formula, symmetry, theory, remark, result
Au3BiSe4, I-42m, DFT-PBEsol, -, volume of the unit cell 432.4 Å³; number of atoms in the cell 16
SrEu2Zn, Cmcm, r2SCAN+rVV10, -, volume of the conventional unit cell (Z = 4) 581.9 Å³
Hf2Ni4ZnAl, P-3m1, DFT-r2SCAN, -, cell volume 112.9 Å³; number of formula units Z 1
YP2, P6/mmm, DFT (LDA), -, volume of the unit cell 53.21 Å³; number of formula units Z 1; volume per atom 17.74 Å³
Zr2Mo5CrN8, P2/m, MACE-MPA-0 (machine-learned potential), -, cell volume V 167.7 Å³; number of formula units Z 1
BaMnSb2, I4/mmm, MACE-MPA-0 (machine-learned potential), not the ground state, cell volume V 492.4 Å³; number of atoms in the cell 16; volume per atom 30.77 Å³
Cu2PF, R-3m, DFT-PBEsol, -, unit-cell volume (hexagonal axes) 146.1 Å³; number of atoms in the cell 12
NiCu, P-3m1, EAM (force field), -, unit cell volume (4 atoms) 46.07 Å³; volume per atom 11.52 Å³
Al3MoO6, P2_1/m, r2SCAN+U, -, unit cell volume (20 atoms) 207.2 Å³
Ti3N4, P-3m1, DFT-r2SCAN, -, volume of the conventional unit cell 133.4 Å³; number of formula units Z 2; volume per atom 9.530 Å³
Tl2PtIBr5, I4mm, DFT-r2SCAN, -, cell volume (Z = 2) 579.3 Å³
Ta5NbN3, Cm, DFT-PBE, -, conventional cell volume 242.9 Å³; number of atoms in the cell 18; volume per atom 13.50 Å³
KAgSO4, P6_3, DFT-r2SCAN, -, conventional cell volume 226.4 Å³; number of formula units Z 2
Sc2Pt5Ga, Pbam, DFT-r2SCAN, -, cell volume 253.1 Å³; number of formula units Z 2
TiTaCo6, Fm-3m, DFT (LDA), -, unit cell volume 352.5 Å³; number of formula units Z 4; volume per atom 11.01 Å³
LiBa4AgC2O10, I-42m, MACE-MPA-0 (machine-learned potential), -, unit cell volume (36 atoms) 545.7 Å³
alpha-Sb2Te3, -, r2SCAN+rVV10, -, "unit cell volume (hexagonal axes, Z = 3) 492.6 Å³"
YAl3N4, Pmmm, DFT-PBEsol, -, unit cell volume (8 atoms) 80.38 Å³
NaCu2VS4, P-42m, DFT-PBEsol, -, volume of the unit cell (8 atoms) 192.0 Å³
CdPbS2, P-4m2, MS2, -, cell volume (Z = 1) 120.0 Å³; volume per atom 30.00 Å³
ordered PbSnSe1.5Te0.5, Pmm2, DFT-PBEsol, -, conventional cell volume (8 atoms) 228.6 Å³
ZrTiO4, Pc, DFT-r2SCAN, -, unit-cell volume 131.5 Å³; number of atoms in the cell 12
ZnSb, P2_1/c, r2SCAN+rVV10, -, conventional cell volume 201.1 Å³; number of atoms in the cell 8
Na3Sc3Zr2O6N2, R-3m, r2SCAN+rVV10, -, volume of the conventional unit cell (hexagonal axes) 561.6 Å³; number of formula units Z 3